According to r²SCAN, Y<sub>5</sub>Cu<sub>2</sub>Au<sub>3</sub>Al<sub>15</sub> (I4mm) has an Y 4d electron count per atom (filled states) of 2.2, an occupied Y 4d band center relative to the Fermi level of -2.25 eV, a Cu 3d electron count per atom (filled states) of 9.7, an occupied Cu 3d band center relative to the Fermi level of -3.94 eV, an Au 5d electron count per atom (filled states) of 9.5 and an occupied Au 5d band center relative to the Fermi level of -6.01 eV. At the r²SCAN level, double perovskite LiPr<sub>2</sub>IrO<sub>6</sub> shows a Pr 5d electron count per atom (filled states) of 1.2, a Pr 5d-band center vs. VBM (occupied states) of -3.89 eV, an Ir 5d electron count per atom (filled states) of 6.3, an Ir 5d-band center vs. VBM (occupied states) of -4.54 eV, an O 2p electron count per atom (filled states) of 4.9 and an O 2p-band center vs. VBM (occupied states) of -3.42 eV. According to r²SCAN, FePd<sub>6</sub>Cu (P4/mmm) has a Fe 3d electron count per atom (filled states) of 6.3, an occupied Fe 3d band center relative to the Fermi level of -3.97 eV, a Pd 4d electron count per atom (filled states) of 9.3, an occupied Pd 4d band center relative to the Fermi level of -2.81 eV, a Cu 3d electron count per atom (filled states) of 9.8 and an occupied Cu 3d band center relative to the Fermi level of -2.10 eV. At the r²SCAN level, ScMgZrAg (P4mm) shows a Sc 3d electron count per atom (filled states) of 1.9, an occupied Sc 3d band center relative to the Fermi level of -0.89 eV, a Zr 4d electron count per atom (filled states) of 3.4, an occupied Zr 4d band center relative to the Fermi level of -0.90 eV, an Ag 4d electron count per atom (filled states) of 9.8 and an occupied Ag 4d band center relative to the Fermi level of -5.09 eV. At the r²SCAN level, Ti3RhC (Cmcm) shows a Ti 3d electron count per atom (filled states) of 2.8, an occupied Ti 3d band center relative to the Fermi level of -2.09 eV, a Rh 4d electron count per atom (filled states) of 8.3, an occupied Rh 4d band center relative to the Fermi level of -3.06 eV, a C 2p electron count per atom (filled states) of 3.4 and an occupied C 2p band center relative to the Fermi level of -3.49 eV. At the r²SCAN level, Ni<sub>5</sub>SiB (P4/mmm) shows a Ni 3d electron count per atom (filled states) of 8.8, an occupied Ni 3d band center relative to the Fermi level of -2.06 eV, a Si 3p electron count per atom (filled states) of 3.0, an occupied Si 3p band center relative to the Fermi level of -4.94 eV, a B 2p electron count per atom (filled states) of 2.9 and an occupied B 2p band center relative to the Fermi level of -4.15 eV. According to r²SCAN, Mg<sub>2</sub>Rh<sub>3</sub>Ge (P-3m1) has a Rh 4d electron count per atom (filled states) of 8.7, an occupied Rh 4d band center relative to the Fermi level of -2.47 eV, a Ge 4s electron count per atom (filled states) of 1.4, an occupied Ge 4s band center relative to the Fermi level of -9.68 eV, a Ge 4p electron count per atom (filled states) of 3.0 and an occupied Ge 4p band center relative to the Fermi level of -4.28 eV. According to r²SCAN, Mn<sub>4</sub>GeAs<sub>3</sub> (Pmm2) has a Mn 3d electron count per atom (filled states) of 5.6, an occupied Mn 3d band center relative to the Fermi level of -3.30 eV, a Ge 4s electron count per atom (filled states) of 1.6, an occupied Ge 4s band center relative to the Fermi level of -8.84 eV, a Ge 4p electron count per atom (filled states) of 3.2 and an occupied Ge 4p band center relative to the Fermi level of -3.01 eV. At the r²SCAN level, Ba<sub>8</sub>Mg<sub>2</sub>Au (C2/m) shows a Ba 5p electron count per atom (filled states) of 6.0, an occupied Ba 5p band center relative to the Fermi level of -14.57 eV, an Au 5d electron count per atom (filled states) of 9.8 and an occupied Au 5d band center relative to the Fermi level of -4.35 eV. According to r²SCAN, HfF4 (P21/c) has a Hf 5d electron count per atom (filled states) of 1.4, a Hf 5d-band center vs. VBM (occupied states) of -3.18 eV, a F 2p electron count per atom (filled states) of 5.5 and a F 2p-band center vs. VBM (occupied states) of -1.81 eV. At the r2SCAN+U level, Ag<sub>2</sub>NiSnF<sub>8</sub> (P2/m) shows a Sn 5p electron count per atom (filled states) of 0.7, a Sn 5p-band center vs. VBM (occupied states) of -6.25 eV, a F 2p electron count per atom (filled states) of 5.7 and a F 2p-band center vs. VBM (occupied states) of -4.52 eV. According to r²SCAN, YTa<sub>2</sub>Ga<sub>4</sub> (I4/mmm) has an Y 4d electron count per atom (filled states) of 2.2, an occupied Y 4d band center relative to the Fermi level of -2.32 eV, a Ta 5d electron count per atom (filled states) of 4.1, an occupied Ta 5d band center relative to the Fermi level of -2.08 eV, a Ga 4s electron count per atom (filled states) of 1.0 and an occupied Ga 4s band center relative to the Fermi level of -7.06 eV. At the r2SCAN+rVV10 level, NiTe (R-3m) shows a Ni 3d electron count per atom (filled states) of 8.9, an occupied Ni 3d band center relative to the Fermi level of -1.99 eV, a Te 5s electron count per atom (filled states) of 1.8, an occupied Te 5s band center relative to the Fermi level of -11.87 eV, a Te 5p electron count per atom (filled states) of 4.3 and an occupied Te 5p band center relative to the Fermi level of -3.71 eV. According to r²SCAN, Cr2NiIr (P4/mmm) has a Cr 3d electron count per atom (filled states) of 5.0, an occupied Cr 3d band center relative to the Fermi level of -2.10 eV, a Ni 3d electron count per atom (filled states) of 8.7, an occupied Ni 3d band center relative to the Fermi level of -2.12 eV, an Ir 5d electron count per atom (filled states) of 8.0 and an occupied Ir 5d band center relative to the Fermi level of -3.33 eV. According to r²SCAN, Na<sub>4</sub>ThW<sub>4</sub>O<sub>16</sub> (I4<sub>1</sub>/a) has an O 2p electron count per atom (filled states) of 4.8 and an O 2p-band center vs. VBM (occupied states) of -1.73 eV. At the r²SCAN level, Ta2Pt2GaAl (Pm) shows a Ta 5d electron count per atom (filled states) of 3.8, a Ta 5d-band center vs. VBM (occupied states) of -2.33 eV, a Pt 5d electron count per atom (filled states) of 8.7, a Pt 5d-band center vs. VBM (occupied states) of -4.44 eV, a Ga 4s electron count per atom (filled states) of 1.2 and a Ga 4s-band center vs. VBM (occupied states) of -6.52 eV.